{"compound": "Ba2SrFe2O6", "space_group": "I4/mmm, #139", "method": "r2SCAN+U", "vibrational entropy (50 K) [J/(mol K)]": 19, "vibrational entropy (100 K) [J/(mol K)]": 70, "vibrational entropy (200 K) [J/(mol K)]": 178, "vibrational entropy (298 K) [J/(mol K)]": 265, "vibrational entropy (600 K) [J/(mol K)]": 440, "vibrational entropy (1000 K) [J/(mol K)]": 576}
{"compound": "chalcopyrite MgSiP2", "space_group": "I-42d", "method": "r²SCAN", "vibrational entropy (50 K) [J/(mol K)]": 4.8, "vibrational entropy (100 K) [J/(mol K)]": 20.8, "vibrational entropy (200 K) [J/(mol K)]": 56.4, "vibrational entropy (298 K) [J/(mol K)]": 86.8, "vibrational entropy (600 K) [J/(mol K)]": 149.6, "vibrational entropy (1000 K) [J/(mol K)]": 199.2}
{"compound": "BaB4S7", "space_group": "Pmn21, #31", "method": "r²SCAN", "vibrational entropy (50 K) [J/(mol K)]": 16, "vibrational entropy (100 K) [J/(mol K)]": 58, "vibrational entropy (200 K) [J/(mol K)]": 148, "vibrational entropy (298 K) [J/(mol K)]": 228, "vibrational entropy (600 K) [J/(mol K)]": 404, "vibrational entropy (1000 K) [J/(mol K)]": 548}
{"compound": "SrIn2Se4", "space_group": "Cccm, #66", "method": "r2SCAN+rVV10", "vibrational entropy (50 K) [J/(mol K)]": 48.3, "vibrational entropy (100 K) [J/(mol K)]": 120.4, "vibrational entropy (200 K) [J/(mol K)]": 223.3, "vibrational entropy (298 K) [J/(mol K)]": 289.1, "vibrational entropy (600 K) [J/(mol K)]": 408.8, "vibrational entropy (1000 K) [J/(mol K)]": 497.0}
{"compound": "MgAs2Se4", "space_group": "R-3m", "method": "r2SCAN+rVV10", "vibrational entropy (50 K) [J/(mol K)]": 36.4, "vibrational entropy (100 K) [J/(mol K)]": 103.6, "vibrational entropy (200 K) [J/(mol K)]": 204.4, "vibrational entropy (298 K) [J/(mol K)]": 269.5, "vibrational entropy (600 K) [J/(mol K)]": 388.5, "vibrational entropy (1000 K) [J/(mol K)]": 477.4}
{"compound": "ZnMn3O7", "space_group": "R-3, #148", "method": "r2SCAN+U", "vibrational entropy (50 K) [J/(mol K)]": 7, "vibrational entropy (100 K) [J/(mol K)]": 30, "vibrational entropy (200 K) [J/(mol K)]": 95, "vibrational entropy (298 K) [J/(mol K)]": 161, "vibrational entropy (600 K) [J/(mol K)]": 318, "vibrational entropy (1000 K) [J/(mol K)]": 450}
{"compound": "Rb2LiCoH6", "space_group": "P-3m1, #164", "method": "r²SCAN", "vibrational entropy (50 K) [J/(mol K)]": 29, "vibrational entropy (100 K) [J/(mol K)]": 68, "vibrational entropy (200 K) [J/(mol K)]": 126, "vibrational entropy (298 K) [J/(mol K)]": 170, "vibrational entropy (600 K) [J/(mol K)]": 280, "vibrational entropy (1000 K) [J/(mol K)]": 385}
{"compound": "C4H6O4", "space_group": "P21/c", "method": "r2SCAN+rVV10", "vibrational entropy (50 K) [J/(mol K)]": 15, "vibrational entropy (100 K) [J/(mol K)]": 46, "vibrational entropy (200 K) [J/(mol K)]": 102, "vibrational entropy (298 K) [J/(mol K)]": 147, "vibrational entropy (600 K) [J/(mol K)]": 266, "vibrational entropy (1000 K) [J/(mol K)]": 391}
{"compound": "BeAs2", "space_group": "P21/c, #14", "method": "r²SCAN", "vibrational entropy (50 K) [J/(mol K)]": 5.7, "vibrational entropy (100 K) [J/(mol K)]": 20.7, "vibrational entropy (200 K) [J/(mol K)]": 49.5, "vibrational entropy (298 K) [J/(mol K)]": 72.3, "vibrational entropy (600 K) [J/(mol K)]": 119.4, "vibrational entropy (1000 K) [J/(mol K)]": 156.3}
{"compound": "rutile lead(IV) oxide (PbO2)", "method": "r²SCAN", "vibrational entropy (50 K) [J/(mol K)]": 8.1, "vibrational entropy (100 K) [J/(mol K)]": 24.0, "vibrational entropy (200 K) [J/(mol K)]": 52.2, "vibrational entropy (298 K) [J/(mol K)]": 74.7, "vibrational entropy (600 K) [J/(mol K)]": 121.5, "vibrational entropy (1000 K) [J/(mol K)]": 158.4, "lab value": "standard entropy 71.8 J/(mol K) (plattnerite, 298.15 K)"}
{"compound": "Li2ThP2", "space_group": "P-3m1, #164", "method": "r²SCAN", "vibrational entropy (50 K) [J/(mol K)]": 10.0, "vibrational entropy (100 K) [J/(mol K)]": 34.0, "vibrational entropy (200 K) [J/(mol K)]": 87.0, "vibrational entropy (298 K) [J/(mol K)]": 128.0, "vibrational entropy (600 K) [J/(mol K)]": 209.5, "vibrational entropy (1000 K) [J/(mol K)]": 272.0}
{"compound": "BaNiGe", "space_group": "Pnma, #62", "method": "r²SCAN", "vibrational entropy (50 K) [J/(mol K)]": 20.1, "vibrational entropy (100 K) [J/(mol K)]": 51.0, "vibrational entropy (200 K) [J/(mol K)]": 93.9, "vibrational entropy (298 K) [J/(mol K)]": 121.8, "vibrational entropy (600 K) [J/(mol K)]": 172.8, "vibrational entropy (1000 K) [J/(mol K)]": 210.9}
{"compound": "Ca5Si3", "space_group": "I4/mcm, #140", "method": "r²SCAN", "vibrational entropy (50 K) [J/(mol K)]": 17.6, "vibrational entropy (100 K) [J/(mol K)]": 75.2, "vibrational entropy (200 K) [J/(mol K)]": 179.2, "vibrational entropy (298 K) [J/(mol K)]": 251.2, "vibrational entropy (600 K) [J/(mol K)]": 385.6, "vibrational entropy (1000 K) [J/(mol K)]": 486.4}
{"compound": "Pd(SO4)2", "space_group": "C2/m, #12", "method": "r2SCAN+rVV10", "vibrational entropy (50 K) [J/(mol K)]": 21, "vibrational entropy (100 K) [J/(mol K)]": 54, "vibrational entropy (200 K) [J/(mol K)]": 122, "vibrational entropy (298 K) [J/(mol K)]": 183, "vibrational entropy (600 K) [J/(mol K)]": 327, "vibrational entropy (1000 K) [J/(mol K)]": 452}
{"compound": "SnSb4Se7", "space_group": "P-3m1, #164", "method": "r2SCAN+rVV10", "vibrational entropy (50 K) [J/(mol K)]": 95, "vibrational entropy (100 K) [J/(mol K)]": 238, "vibrational entropy (200 K) [J/(mol K)]": 425, "vibrational entropy (298 K) [J/(mol K)]": 540, "vibrational entropy (600 K) [J/(mol K)]": 746, "vibrational entropy (1000 K) [J/(mol K)]": 899}
{"compound": "LiTi3S6", "space_group": "P-3m1, #164", "method": "r2SCAN+rVV10", "vibrational entropy (50 K) [J/(mol K)]": 14, "vibrational entropy (100 K) [J/(mol K)]": 59, "vibrational entropy (200 K) [J/(mol K)]": 165, "vibrational entropy (298 K) [J/(mol K)]": 248, "vibrational entropy (600 K) [J/(mol K)]": 411, "vibrational entropy (1000 K) [J/(mol K)]": 536}